Calculated properties

Calculations on CaSnCl4 (C2/m) with r2SCAN+rVV10 yield a computed energy band gap of an isolated layer of 3.43 eV, a computed monolayer direct band gap of 3.73 eV and a computed single-layer band gap including spin-orbit interaction of 3.37 eV. Calculations on La3CuSnSe7 (P63) (under biaxial strain of +2.4% in the (0001) plane, other dimensions fixed) with DFT (r2SCAN) yield a lowest zone-center optical phonon frequency (negative if imaginary) of 37.16 cm-1, an ε_∞ (isotropic average) of 7.726 and a directionally averaged long-wavelength refractive index of 2.780. With DFT (r2SCAN), we obtain for La3Bi5O12 (I-43m) (remark: signs depend on the cell's orientation) a Pockels coefficient r41 of -2.84 pm/V. With r2SCAN0, we obtain for NaAlPH (P63mc) a computed E_g (direct) of 4.727 eV. With DFT (r2SCAN), we obtain for Nb2SnC MAX phase an electrical resistivity at 300 K of 18.0 μΩ cm. Experiment gives it a resistivity of 57.7 μΩ cm (211 MAX phase, 300 K). Calculations on the (212) surface of YZrRu2 (P4/mmm) with r2SCAN+rVV10 yield a WF of 3.44 eV. Calculations on VSi2 (I4/mmm) (keeping the VGe2 lattice) with r2SCAN+D3(BJ) yield an average DOS within approximately ±0.2 eV of the Fermi level of 0.431 states/eV per atom and a Fermi-surface average of v_F of 4.973 10⁵ m/s. With r2SCAN, quasi-harmonic to first order, we obtain for Mg2ZnN2 (I4/mmm) a r²SCAN linear thermal expansion coefficient α_c at room temperature of 4.1 10⁻⁶/K. Calculations on a neutral vacant scandium site (Va_Sc) in Sc7Si2Te2 (Imm2) (2a site (0, 0, 0), Sc-rich conditions) with DFT (r2SCAN) yield a formation energy of the unrelaxed defect of 1.63 eV and a change in net magnetisation of 5.7 μ_B. With r2SCAN with HSE06 band edges, we obtain for a nitrogen-on-zinc antisite (N_Zn) in ZnCN2 (I-42d) a ZPL (e⁻ capture at q = 0) of 3.27 eV, a Franck–Condon relaxation energy on electron trapping by the 0 charge state of 0.59 eV, a mean energy of the phonons coupled to electron capture by a center of charge 0 of 62 meV, a lower bound on the Huang–Rhys factor S for electron capture in charge state 0 of 9.5, a classical activation energy for non-radiative electron capture by a centre of charge 0 of 3.03 eV and a peak emission energy E_em for electron capture at charge 0 (if radiative) of 2.68 eV. Calculations on descloizite (PbZnVO4(OH)) with DFT (r2SCAN) yield an electron band mass of 5.40 m_0. Calculations on MgCoIr (Imma) with DFT (r2SCAN) yield a magnitude of e²qQ/h at the Co site of 44.5 MHz and a highest Co NQR frequency of 8.66 MHz.